First-principles data

With r2SCAN, we obtain for Mg4Au2In (R-3m) an elastic stiffness constant C11 of 108 GPa, an elastic stiffness constant C12 of 60.8 GPa, an elastic stiffness constant C13 of 37.5 GPa, an elastic stiffness constant C33 of 91.5 GPa, an elastic stiffness constant C44 of 23.3 GPa and an elastic stiffness constant C14 of -13.8 GPa. With r2SCAN, we obtain for Cu7Ag (I4/mmm) a bulk modulus of 152 GPa. Calculations on Rb2Hg(TeO3)2 (R-3m) with HSE06 yield a total magnetic moment per atom of 0.0 Bohr magnetons per atom. Calculations on Ag2Ga2Te3S (C2) with r²SCAN + spin-orbit coupling (remark: The undoped crystal's own electrons and holes change the coefficient by 10 μV/K or more up to 10¹⁸ per cm³ at 900 K, and the second set's often at heavier doping and lower temperature too. Those values hang on the gap, and on giving electrons and holes the same relaxation time. r2SCAN usually makes a gap too narrow. HSE06 gives these bands a gap of 1.32 eV) yield a Seebeck coefficient S of the undoped material in its most conductive direction at 600 K of -524 μV K⁻¹, a Seebeck coefficient S of the undoped material in its most conductive direction at 900 K of -382 μV K⁻¹, an intrinsic thermopower along the second most conductive direction at 600 K of -418 μV K⁻¹, an intrinsic thermopower along the second most conductive direction at 900 K of -294 μV K⁻¹, a zero-doping Seebeck coefficient at 600 K in the third most conductive principal direction of -509 μV K⁻¹ and a zero-doping Seebeck coefficient at 900 K in the third most conductive principal direction of -352 μV K⁻¹. Calculations on filled skutterudite SrRu4Sb12 with r2SCAN yield a Ru–Sb nearest-neighbor distance of 2.64 Å and a Sr–Sb nearest-neighbor distance of 3.54 Å. With r²SCAN+rVV10 with HSE06 band edges, we obtain for a Se vacancy in SiAs4Se8 (F-43m) (16e site (0.62, 0.62, 0.62)) (remark: further charges may be stable) an E(+2/0) - E_VBM of 0.25 eV and an E_CBM - E(+2/0) of 0.78 eV. With evGW0@r²SCAN, we obtain for Mg3BN3 (P4/mmm) a theoretical direct gap E_g,dir of 2.204 eV. Calculations on F-43m BAs(110) on Pca21 HfO2(100) with r²SCAN+rVV10 with HSE06 band edges yield a barrier height for holes going from BAs to HfO2 of 4.11 eV and a barrier height for electrons going from HfO2 to BAs of -0.18 eV. With r2SCAN, we obtain for NbW3 (Cmcm) a ΔH_f of -0.1 eV/atom. With r²SCAN+rVV10, we obtain for Cs2RbInO3 (C2/m) an electron density-of-states effective mass of 0.43 mₑ, a N_c at 300 K of 7e+18 cm^-3, an energy offset of the second conduction band from the first of 1.97 eV, a hole mass of 5.6 mₑ, a hole density-of-states effective mass of 4.7 mₑ and a valence-band effective DOS at 300 K of 2.6e+20 cm^-3. With PBEsol, we obtain for AgCu8 (I4/mmm) (+1.6% biaxial strain in the (001) plane) a lowest optical phonon frequency at Γ (imaginary shown as negative) of 65.49 cm^-1. With r2SCAN, we obtain for Y3PdAl5 (P-62m) an ε_2^inter(3 eV) of 12 and an ε_2^inter(5 eV) of 7.8.